{"formula": "CuHf₂O₅", "sg": "No. 4", "xc": "r2SCAN", "maximum local magnetic moment [μB]": 0.66, "net magnetization [T]": 0.00, "magnetic energy difference ΔE = E_other − EFM (lowest-energy other order) [meV per magnetic atom]": -41}
{"formula": "La2OSeF2", "sg": "R-3m", "case": "(0001) surface, ending in F over F and La", "xc": "r2SCAN", "E_surf [J m-2]": 0.66}
{"formula": "RbCaI₃", "sg": "No. 62", "xc": "diffusion Monte Carlo on cohesion (with LDA's fixed nodes)", "diffusion Monte Carlo cohesive energy [eV per atom]": 3.16}
{"formula": "TiAl₃", "sg": "No. 12", "case": "Sc incorporated on the Ti sublattice (Sc_Ti), 1 of 9 replaced", "xc": "r2SCAN", "substitution energy E_sub [eV]": 0.42}
{"formula": "Mn5Si3-type Zr₅Si₃", "xc": "r2SCAN", "ε2^inter(3 eV)": 13, "ε2^inter(5 eV)": 10}
{"formula": "SrBi₄Si₃O₁₃", "sg": "No. 173", "xc": "r2SCAN", "shear modulus μ [GPa]": 48.4, "modulus of elasticity [GPa]": 120, "lateral contraction ratio ν": 0.24, "density ρ [g/cm3]": 6.90, "incompressibility K [GPa]": 76.7, "elastic anisotropy index Aᵁ": 0.09}
{"formula": "Sr₂Mg₆AgZn", "sg": "No. 166", "xc": "r2SCAN", "V/N [Å3/atom]": 27.6}
{"formula": "La₂Ir₂Al", "sg": "No. 71", "xc": "r2SCAN", "average La Bader charge [e]": 1.40, "average Ir Bader charge [e]": -2.11, "average Al Bader charge [e]": 1.42}
{"formula": "CsYbGaTe₃", "sg": "No. 63", "xc": "r2SCAN+rVV10", "formation energy [eV per atom]": -1.18}
{"formula": "ScV₃O₉", "sg": "No. 15", "xc": "r2SCAN+U", "net magnetic moment μ [μB per atom]": 0.00}
{"formula": "AgMg₂AlTe₄", "sg": "No. 121", "case": "neutral Mg vacancy (V_Mg)", "xc": "r2SCAN+rVV10", "total magnetic moment difference (cell with one vacancy minus perfect cell) [μB]": 1.96}
{"formula": "InGaCrF6", "sg": "C2", "xc": "r2SCAN+U", "specific heat cv at 298 K [J/(g K)]": 0.552}
{"formula": "Mo₂Ni₃Si", "sg": "No. 38", "xc": "r2SCAN", "minimum Ni–Si interatomic distance [Å]": 2.24, "Ni–Ni nearest-neighbor distance [Å]": 2.31, "minimum Mo–Ni interatomic distance [Å]": 2.69}
{"formula": "Rb₂SnI₂Cl₂", "sg": "No. 139", "xc": "r2SCAN+rVV10", "Rb 4p orbital occupancy per atom": 6.0, "DOS-weighted average of E − E_VBM over occupied Rb 4p states [eV]": -11.47, "Sn 5s orbital occupancy per atom": 1.9, "DOS-weighted average of E − E_VBM over occupied Sn 5s states [eV]": -5.76, "Sn 5p orbital occupancy per atom": 1.5, "I 5p orbital occupancy per atom": 5.6}
{"formula": "Sc₄Pd₂In₅", "sg": "No. 10", "xc": "r2SCAN", "In 5p orbital occupancy per atom": 2.3, "occupied In 5p band center relative to the Fermi level [eV]": -2.67}
{"formula": "Co₆Ga", "sg": "No. 148", "case": "double counting: fixed, bands: pbesol, kelvin: 600", "xc": "PBEsol+DMFT at 600 K with a fixed double counting, paramagnetic", "Eg (DMFT, paramagnetic) [eV]": 0.0, "DMFT mass renormalization": 2.09, "γ per formula unit (DMFT) [mJ/(mol K²)]": 100.0, "largest persistent on-site moment along one axis in the paramagnetic DMFT solution [μB]": 0.69, "maximum instantaneous local moment along a single axis (DMFT) [μB]": 1.58}
{"formula": "Sr₂LaTa₃O₁₁", "sg": "No. 71", "case": "neutral O vacancy (V_O), Wyckoff 4j, x = 0.5, y = 0, z = 0.12, oxygen-rich growth", "xc": "r2SCAN", "unrelaxed formation energy E_f [eV]": 6.54, "change in net magnetic moment [μB]": 0.0}
{"formula": "MoN2", "sg": "P63/mmc", "xc": "r2SCAN", "me* (∥ ab) [m_e]": 1.4, "electron effective mass along c [m_e]": 0.97}
{"formula": "C₁₆H₁₂Br₂N₄Zn", "sg": "No. 2", "xc": "r2SCAN+rVV10", "minimum C–H interatomic distance [Å]": 1.08, "minimum C–N interatomic distance [Å]": 1.31, "minimum Zn–N interatomic distance [Å]": 2.06, "minimum Zn–Br interatomic distance [Å]": 2.37}
{"formula": "Sc6SbS4", "sg": "Cmcm", "xc": "r2SCAN", "shear modulus μ [GPa]": 43}
{"formula": "C15H17N3O2S", "sg": "P-1", "xc": "r2SCAN+rVV10", "average Bader volume of C [Å^3]": 9.4, "average Bader volume of H [Å^3]": 6.1, "average Bader volume of O [Å^3]": 16.8, "average Bader volume of N [Å^3]": 10.9, "average Bader volume of S [Å^3]": 30.1}
{"formula": "KCu₃SSe", "sg": "No. 156", "xc": "PBEsol", "lowest q = 0 optical phonon frequency ν_opt (minus sign if imaginary) [1/cm]": 64.73, "mean high-frequency relative permittivity": 6.308, "isotropically averaged refractive index n(λ → ∞)": 2.512}
{"formula": "YPdCuSi₂", "sg": "No. 119", "xc": "r2SCAN", "elastic constant C11 [GPa]": 215, "elastic constant C12 [GPa]": 68.5, "elastic constant C13 [GPa]": 106, "elastic constant C33 [GPa]": 224, "elastic constant C44 [GPa]": 80.0, "elastic constant C66 [GPa]": 60.2}
{"formula": "ErPdAl", "sg": "No. 62", "xc": "r2SCAN", "energy width ΔE of the hyperbolic window [eV]": 0.00, "interband ε2 averaged over 800–2500 nm": 36}